Computed values

GLLB-SC predicts that strontium magnesium selenide (Sr3MgSe4) in P4/mmm, No. 123 has a mh* (harmonic average over directions) of 0.570 m0.
TM gives HfZrN2O in I4mm, No. 107 (remark: doubtful) a mh* (harmonic average over directions) of 0.599 m0.
SCAN+rVV10 predicts that KRbRuS2Cl4 in I-4m2, No. 119 has a mh* (harmonic average over directions) of 0.956 m0.
PBEsol gives BeCuAgSiS4 in I-4, No. 82 a mh* (harmonic average over directions) of 0.498 m0, a polycrystalline shear modulus in the Voigt-Reuss-Hill approximation of 33.10 GPa, a Young's modulus (Voigt–Reuss–Hill average) of 88.17 GPa, a maximum zone-centre phonon frequency ω_max of the modelled cell of 563.1 cm⁻¹, an energy relative to the composition-weighted average of BeCu2SiS4 and BeAg2SiS4 in their I-42m forms of 18.52 meV per atom and a Poisson's ratio from the Hill-averaged bulk and shear moduli of 0.332.